Simulation summary

r²SCAN gives Ti2Mo2C3 (C2/m) a magnetic moment per formula unit of 0.00 μB.
HSE06 gives NaFeO3 (R-3, rhombohedral) a magnetic moment per formula unit of 0.00 μB.
r²SCAN+rVV10 gives CuAlSeS (Pmc21, orthorhombic) a magnetic moment per formula unit of 0.00 μB.
HSE06 predicts that Zr3TiVN5 (Imm2, orthorhombic) (remark: not the ground state) has a magnetic moment per formula unit of 2.10 μB.
r²SCAN+rVV10 predicts that WReS3Se (P3m1, trigonal) (remark: another spin order may be lower) has a magnetic moment per formula unit of 0.76 μB.
r²SCAN gives Ti2Mn6AgO13 (R-3, rhombohedral) (remark: another spin order may be lower) a magnetic moment per formula unit of 24.99 μB.
r²SCAN+SOC gives FeNi4 (Immm, orthorhombic) a magnetic moment per formula unit of 5.69 μB.
PBE+U predicts that Mn3Ta2O8 (C2/c) has a magnetic moment per formula unit of 0.00 μB.
r²SCAN gives SrCr3Si (P21/m, monoclinic) a magnetic moment per formula unit of 0.00 μB.
r²SCAN+U+rVV10 gives HfMoI2Br5 (Pc) a magnetic moment per formula unit of 0.00 μB.
LDA predicts that CuFeSeTe (Pmm2) (remark: other calculations of this phase find no net moment) has a magnetic moment per formula unit of 2.85 μB.
r²SCAN gives LaCo3Ni2 (P6/mmm, hexagonal) (remark: the magnetic order is undecided) a magnetic moment per formula unit of 5.07 μB.
r²SCAN gives K2HgSiTe4 (I-42m, tetragonal) a magnetic moment per formula unit of 0.00 μB.
LDA predicts that ZrMnCu4 (F-43m, cubic) has a magnetic moment per formula unit of 3.33 μB.
BEEF-vdW predicts that Nb3Ir4Ga (I4/mmm) has a magnetic moment per formula unit of 0.00 μB.
HSE06 predicts that CrFe2GaC (P4/mmm, tetragonal) has a magnetic moment per formula unit of 8.52 μB.